Computed values

Crystal; Space group; Method; Result
Th4Ru7As6; No. 229; PBEsol; "volume of the conventional unit cell 599.4 Å³; number of atoms in the cell 34; volume per atom 17.63 Å³"
Sr2ScMoO6; No. 14; r²SCAN; "cell volume 257.2 Å³; number of formula units Z 2"
YScSeS; No. 186; PBE; "volume of the unit cell 166.7 Å³; number of formula units Z 2"
TlInMo2O8; No. 164; r²SCAN; "unit-cell volume 221.3 Å³; number of formula units Z 1"
Nb2CuBe2; No. 127; r²SCAN; "conventional cell volume 128.4 Å³; number of atoms in the cell 10"
KPuO(PO4); No. 15; r²SCAN; volume of the conventional unit cell (Z = 4) 489.9 Å³
YTl2O; No. 129; r²SCAN; "cell volume 177.3 Å³; number of atoms in the cell 8"
Zr8Ru3Pd; P4/mmm; PET-OMat-S (machine-learned potential); unit-cell volume (Z = 1) 233.2 Å³
HfTa2TiN2; No. 6; r²SCAN; unit cell volume (6 atoms) 80.66 Å³
RuNiCu3Al5; P4mm; MACE-MPA-0 (machine-learned potential); conventional cell volume (Z = 1) 130.1 Å³
SrNbWO6; Pnma; r²SCAN; "volume of the conventional unit cell (Z = 8) 956.9 Å³; volume per atom 13.29 Å³"
Mn2B; I4/mcm; PBEsol; cell volume V (Z = 4) 102.0 Å³